Computed values

spinel ZnGa2O4 in Fd-3m by rev-vdW-DF2 => unit cell volume (56 atoms) 593.6 Å³
Al2CuTiIr2 in P4mm by PET-OMat-S (machine-learned potential) => unit cell volume 172.6 Å³, number of formula units Z 2
antifluorite Ca2Si by LDA => unit cell volume 345.0 Å³, number of formula units Z 4
BiYO4 in P2/c by r²SCAN => volume of the unit cell (Z = 2) 158.0 Å³, volume per atom 13.17 Å³
Ta4ThBaSi4C2 in P4/mmm by r²SCAN => unit cell volume (12 atoms) 215.5 Å³, volume per atom 17.96 Å³
CsCo2P2 in I4/mmm by r²SCAN => cell volume V (Z = 2) 196.6 Å³
RuAg3F8 in C222 by r²SCAN => unit cell volume 433.7 Å³, number of atoms in the cell 24
SrIr2 in Fd-3m by GGA-PBE => unit cell volume 464.5 Å³, number of formula units Z 8
Ti3Cu2Pb3 in P-62m by PET-OMat-S (machine-learned potential) => unit-cell volume 153.9 Å³, number of atoms in the cell 8
Cu2P2O7 in Cmcm by r2SCAN+rVV10 => unit cell volume 997.0 Å³, number of atoms in the cell 88, volume per atom 11.33 Å³
SnIn2GeTe6 in P31m by LDA => volume of the conventional unit cell (10 atoms) 315.8 Å³, volume per atom 31.58 Å³
AlGaInSb3 in P3m1 by rSCAN => volume of the conventional unit cell 374.1 Å³, number of atoms in the cell 12, volume per atom 31.17 Å³
NbRh6Ge6 in P6/mmm by GGA-PBEsol => unit cell volume 194.6 Å³, number of formula units Z 1
HgK2Se in Fm-3m by SevenNet-0 (machine-learned potential) => cell volume V (Z = 4) 522.9 Å³
Ag2Se in Pnma by r2SCAN+rVV10 => cell volume (Z = 4) 239.8 Å³
Al5Ti in P-3m1 by PET-MAD-S 1.6 (machine-learned potential) => cell volume 194.1 Å³, number of formula units Z 2